DFT results

crystal  symmetry  functional  result
ordered Sc$_3$CSe$_{0.5}$S$_{1.5}$  C2/m, no. 12  r2SCAN  mean Bader atomic volume of scandium 10.2 Å3; mean Bader atomic volume of carbon 19.0 Å3; mean Bader atomic volume of selenium 25.6 Å3; mean Bader atomic volume of sulfur 24.6 Å3
BaCo2Si2O7  C2/c  r²SCAN+U  mean Bader atomic volume of barium 24.6 Å3; mean Bader atomic volume of cobalt 10.7 Å3; mean Bader atomic volume of silicon 2.8 Å3; mean Bader atomic volume of oxygen 15.4 Å3
Ti$_5$IrPt$_4$  P4/mmm, no. 123  r2SCAN  mean Bader atomic volume of titanium 9.6 Å3; mean Bader atomic volume of iridium 20.3 Å3; mean Bader atomic volume of platinum 21.1 Å3
CaLaGa  P6$_3$/mmc, no. 194  r2SCAN  mean Bader atomic volume of calcium 16.8 Å3; mean Bader atomic volume of lanthanum 28.1 Å3; mean Bader atomic volume of gallium 41.6 Å3
TlPdNpTe$_3$  P2$_1$/m, no. 11  r²SCAN+rVV10  mean Bader atomic volume of thallium 31.0 Å3; mean Bader atomic volume of palladium 20.5 Å3; mean Bader atomic volume of neptunium 22.4 Å3; mean Bader atomic volume of tellurium 38.4 Å3
TaNb6Ir  Pm-3  r2SCAN  mean Bader atomic volume of tantalum 20.2 Å3; mean Bader atomic volume of niobium 16.2 Å3; mean Bader atomic volume of iridium 24.4 Å3
LuPtP  P-6m2  r2SCAN  mean Bader atomic volume of lutetium 13.8 Å3; mean Bader atomic volume of platinum 22.5 Å3; mean Bader atomic volume of phosphorus 18.2 Å3
Cs2NaSb2Y  Ibam, orthorhombic  r²SCAN+rVV10  mean Bader atomic volume of cesium 44.0 Å3; mean Bader atomic volume of sodium 11.2 Å3; mean Bader atomic volume of yttrium 19.5 Å3; mean Bader atomic volume of antimony 63.5 Å3
Ta$_3$IrAl$_2$C  Fd-3m, no. 227  r2SCAN  mean Bader atomic volume of tantalum 14.5 Å3; mean Bader atomic volume of iridium 30.3 Å3; mean Bader atomic volume of aluminum 7.2 Å3; mean Bader atomic volume of carbon 11.4 Å3
LaY15Sc4  P4/mmm  r2SCAN  mean Bader atomic volume of lanthanum 37.4 Å3; mean Bader atomic volume of yttrium 30.6 Å3; mean Bader atomic volume of scandium 34.7 Å3
Cs$_4$K$_2$BiP  P-6m2, no. 187  r²SCAN+rVV10  mean Bader atomic volume of cesium 44.4 Å3; mean Bader atomic volume of potassium 27.2 Å3; mean Bader atomic volume of bismuth 72.0 Å3; mean Bader atomic volume of phosphorus 59.4 Å3
Ta$_2$V$_3$Cr  R-3m, no. 166  r2SCAN  mean Bader atomic volume of tantalum 17.3 Å3; mean Bader atomic volume of vanadium 12.6 Å3; mean Bader atomic volume of chromium 15.1 Å3
Ti$_3$W$_2$O$_{12}$  Pbcn, no. 60  r2SCAN  mean Bader atomic volume of titanium 8.7 Å3; mean Bader atomic volume of tungsten 8.6 Å3; mean Bader atomic volume of oxygen 17.6 Å3
PtTeCl  P42/mmc  r²SCAN+rVV10  mean Bader atomic volume of platinum 19.5 Å3; mean Bader atomic volume of tellurium 27.4 Å3; mean Bader atomic volume of chlorine 30.0 Å3
Cs2HgH2Br6  C2/m  r²SCAN+rVV10  mean Bader atomic volume of cesium 40.5 Å3; mean Bader atomic volume of mercury 21.5 Å3; mean Bader atomic volume of hydrogen 4.7 Å3; mean Bader atomic volume of bromine 38.5 Å3
Fe$_2$Ni  C2/m, no. 12  r2SCAN  mean Bader atomic volume of iron 11.2 Å3; mean Bader atomic volume of nickel 12.1 Å3
Y$_3$Fe$_6$CoNi$_2$  R-3m, no. 166  r2SCAN  mean Bader atomic volume of yttrium 14.8 Å3; mean Bader atomic volume of iron 15.5 Å3; mean Bader atomic volume of cobalt 16.8 Å3; mean Bader atomic volume of nickel 15.3 Å3
V$_4$Ni$_2$C  Fd-3m, no. 227  r2SCAN  mean Bader atomic volume of vanadium 10.2 Å3; mean Bader atomic volume of nickel 14.2 Å3; mean Bader atomic volume of carbon 11.1 Å3
Mn$_2$Pd$_2$Pt  Immm, no. 71  r2SCAN  mean Bader atomic volume of manganese 10.7 Å3; mean Bader atomic volume of palladium 16.6 Å3; mean Bader atomic volume of platinum 19.7 Å3
La2Y3Ge4  P21/c  r2SCAN  mean Bader atomic volume of lanthanum 24.3 Å3; mean Bader atomic volume of yttrium 17.1 Å3; mean Bader atomic volume of germanium 33.3 Å3
RbKPbS2  C2/m  r²SCAN+rVV10  mean Bader atomic volume of rubidium 29.7 Å3; mean Bader atomic volume of potassium 22.8 Å3; mean Bader atomic volume of lead 32.8 Å3; mean Bader atomic volume of sulfur 40.2 Å3
Ag2AuSbTe4  P2/m  r²SCAN+rVV10  mean Bader atomic volume of silver 20.5 Å3; mean Bader atomic volume of gold 24.1 Å3; mean Bader atomic volume of antimony 24.9 Å3; mean Bader atomic volume of tellurium 30.1 Å3
HfZrCo  Fmmm  r2SCAN  mean Bader atomic volume of hafnium 18.2 Å3; mean Bader atomic volume of zirconium 17.2 Å3; mean Bader atomic volume of cobalt 19.4 Å3
CuSbS$_2$  C2/c, no. 15  r²SCAN+rVV10  mean Bader atomic volume of copper 21.0 Å3; mean Bader atomic volume of antimony 25.5 Å3; mean Bader atomic volume of sulfur 27.9 Å3
MgMnF6  R-3  r²SCAN+U  mean Bader atomic volume of magnesium 4.5 Å3; mean Bader atomic volume of manganese 6.1 Å3; mean Bader atomic volume of fluorine 13.8 Å3
La$_2$Ni$_4$RhSb$_3$  P-4m2, no. 115  r2SCAN  mean Bader atomic volume of lanthanum 21.4 Å3; mean Bader atomic volume of nickel 14.8 Å3; mean Bader atomic volume of rhodium 20.0 Å3; mean Bader atomic volume of antimony 23.4 Å3
Ca$_6$Ga$_2$Sb  Immm, no. 71  r2SCAN  mean Bader atomic volume of calcium 19.0 Å3; mean Bader atomic volume of gallium 46.2 Å3; mean Bader atomic volume of antimony 61.9 Å3
Hf$_5$Zr$_2$N$_2$  C2/m, no. 12  r2SCAN  mean Bader atomic volume of hafnium 19.9 Å3; mean Bader atomic volume of zirconium 19.7 Å3; mean Bader atomic volume of nitrogen 12.1 Å3
KZnSb  P-6m2, no. 187  r²SCAN+rVV10  mean Bader atomic volume of potassium 23.1 Å3; mean Bader atomic volume of zinc 23.7 Å3; mean Bader atomic volume of antimony 45.5 Å3
CoCr$_2$Se$_4$  Fd-3m, no. 227  r2SCAN  mean Bader atomic volume of cobalt 14.6 Å3; mean Bader atomic volume of chromium 10.6 Å3; mean Bader atomic volume of selenium 26.8 Å3
K$_8$As$_2$Se  Immm, no. 71  r²SCAN+rVV10  mean Bader atomic volume of potassium 24.2 Å3; mean Bader atomic volume of arsenic 59.1 Å3; mean Bader atomic volume of selenium 55.8 Å3
Pd$_2$Pt$_3$Au  C2/m, no. 12  r2SCAN  mean Bader atomic volume of palladium 14.5 Å3; mean Bader atomic volume of platinum 15.8 Å3; mean Bader atomic volume of gold 16.5 Å3